First-principles data

InAl₃N₃As [R3m] / SCAN+rVV10 / unit cell volume (hexagonal axes, Z = 3) 339.7 Å³
titanium molybdenum silicide (TiMoSi₂) [P2₁/m] / PET-OMAD-S (machine-learned potential) (remark: doubtful: it relaxed to a cell whose proportions differ from the given one's by over 8%) / unit cell volume 112.7 Å³ / number of atoms in the cell 8
Hg₅MgSe₂Te₄ [P3m1] / r2SCAN / unit cell volume 398.4 Å³ / number of formula units Z 1
zinc-blende BePo [F-43m] / PBEsol / unit cell volume (Z = 4) 197.0 Å³
Ru₃Rh intermetallic [Pmm2] / MACE-MPA-0 (machine-learned potential) / unit cell volume (Z = 1) 55.57 Å³
cesium holmium uranium sulfide (Cs₃Ho₃US₈) [R3̄m] / r2SCAN+rVV10 / unit cell volume (hexagonal axes) 1353 Å³ / number of formula units Z 3 / volume per atom 30.07 Å³
Ta₅Fe intermetallic [P4/mmm] / EAM (force field) / unit cell volume (Z = 1) 99.88 Å³
MgAgAuGa intermetallic [F4̄3m] / r2SCAN / unit cell volume (Z = 4) 270.2 Å³
cesium rubidium arsenide (CsRb₂As) [Fm3̄m] / r2SCAN / unit cell volume (16 atoms) 626.1 Å³
ceria (cerium dioxide) / PBE / unit cell volume 164.3 Å³ / number of formula units Z 4
MgSiBi₂ [P4/mmm] / PBEsol / unit cell volume 98.11 Å³ / number of atoms in the cell 4
Zr₃HfZn₄ intermetallic [P4/mmm] / MACE-MPA-0 (machine-learned potential) / unit cell volume 147.2 Å³ / number of formula units Z 1 / volume per atom 18.40 Å³
TaMn3 [P3m1] / r2SCAN / unit cell volume 168.4 Å³ / number of atoms in the cell 12
Ta5NbN6 [P-62m] / PBEsol / unit cell volume 125.3 Å³ / number of formula units Z 1 / volume per atom 10.44 Å³
calcium magnesium chloride (CaMgCl₄) [C2/m] / r2SCAN+rVV10 / unit cell volume 297.8 Å³ / number of formula units Z 2
hexagonal hafnium diboride / HISS / unit cell volume 29.32 Å³ / number of atoms in the cell 3
TaSiC₂ [R3m] / r2SCAN+rVV10 / unit cell volume (hexagonal axes, 12 atoms) 152.3 Å³
YCd intermetallic [Pm3̄m] / PBEsol / unit cell volume 50.19 Å³ / number of atoms in the cell 2
molybdenum tungsten iron sulfide (MoW₅Fe₂S₈) [P1] / MACE-MPA-0 (machine-learned potential) / unit cell volume (16 atoms) 267.9 Å³
STO [R3m] / MACE-MPA-0 (machine-learned potential) / unit cell volume (hexagonal axes, Z = 3) 185.6 Å³
rubidium iron bromide (RbFeBr₃) [I4/mcm] / r2SCAN / unit cell volume (Z = 4) 580.0 Å³
Ga₂PAs [P3m1] / PBE / unit cell volume 89.76 Å³ / number of formula units Z 1 / volume per atom 22.44 Å³
MgNb2O6 [Pbcn] / PBE / unit cell volume (36 atoms) 420.5 Å³ / volume per atom 11.68 Å³
Sc3AlIr4 [Im-3m] / PBEsol / unit cell volume (Z = 2) 247.4 Å³ / volume per atom 15.46 Å³